Simulation summary

* ZnZrCl6 [P-31c]: r²SCAN+rVV10 mean atomic volume 24.8 Å^3/atom
* PtTe2 on PtSeS: r²SCAN+rVV10 with HSE06 band edges (remark: unreliable, as it has next to no gap; this method failed a lab check: barrier for holes) valence band discontinuity ΔEv (positive if higher in PtSeS) -1.88 eV
* NaH3N3C3O3Cl [R3m]: G0W0+BSE binding energy Eb of the lowest-energy direct exciton 3.568 eV, energy of the lowest optically active exciton 7.437 eV, real part of the complex refractive index at 589 nm with excitonic effects 1.551
* cesium magnesium triiodide (CsMgI3) [P6_3/mmc], (10-10) surface, 14.1 Å film: DFT-HSE06 average nearest-neighbor distance 3.128 Å, separation of the film's two opposite outermost atomic planes 11.86 Å, minimum nearest-neighbour distance 2.880 Å
* SrSbAsO6 [P312]: DFT-HSE06 calculated Eg (direct) 5.20 eV, calculated band-gap energy (incl. SOC) 5.05 eV, calculated minimum direct band gap with spin-orbit coupling 5.19 eV
* Ga4AlN5 [R3m]: DFT-r2SCAN enthalpy of formation -0.84 eV atom⁻¹
* Ta4InGeC2 [P-6m2]: DFT-r2SCAN mean atomic volume 14.8 Å^3/atom
* 2H-tungsten(IV) telluride [P6_3/mmc], As_W center, 1 in 8: mTASK (remark: doubtful: the moment doesn't fit the electron count, so bands are partly filled on this k-mesh) total magnetization of the cell 0.768 μB, maximum atom-resolved spin moment 0.489 μB
* MnAsS4 [C2/m]: r²SCAN+rVV10 root-mean-square displacement of manganese atoms along a at 298 K 0.098 Å, u_rms(Mn) along b at 298 K 0.071 Å, u_rms of Mn along c at 298 K 0.070 Å, root-mean-square displacement of arsenic atoms along a at 298 K 0.114 Å, u_rms(As) along b at 298 K 0.077 Å, u_rms of As along c at 298 K 0.079 Å
* K2NiFe(CN)6 [Fm-3m]: DFT-r2SCAN minimum carbon–nitrogen bond distance d_min 1.17 Å, minimum iron–carbon bond distance d_min 1.87 Å, minimum nickel–nitrogen bond distance d_min 2.04 Å, minimum potassium–nitrogen bond distance d_min 3.63 Å
* La2Pt4GaAs3 [P-4m2]: DFT-r2SCAN optical reflectivity R at 450 nm 44 %, optical reflectivity R at 550 nm 44 %, optical reflectivity R at 633 nm 49 %, optical reflectivity R at 650 nm 49 %
* BiInSe2 [C2/m], (100) surface, half a layer of Bi termination above half a layer of Bi and 2 Se: r²SCAN+rVV10 vacuum work function 3.85 eV
* GdPdBi [F-43m]: PBE0 effective isotropic shear modulus μ 42.8 GPa, polycrystalline Young's modulus E 110 GPa, isotropic transverse contraction ratio 0.283, c11 139 GPa, c12 57.4 GPa, c13 57.4 GPa; vs experimental value: Young's modulus = 102 GPa (half-Heusler, polycrystal, PEM)
* AuInSe2 [P-42_1m]: r²SCAN+rVV10 conduction-band effective mass 1.00 m0
* epsilon-Ag2V4O11 [C2/m], Si on V's site, site 4i at 0.37 0 0.58: r²SCAN with HSE06 band edges (remark: further charges may be stable) unpaired electron count at charge +2 1, unpaired electron count at charge 0 1, unpaired electron count at charge -1 0.00
* Li2HgRhF8 [Cmmm]: DFT-HSE06 calculated Eg (direct) 2.03 eV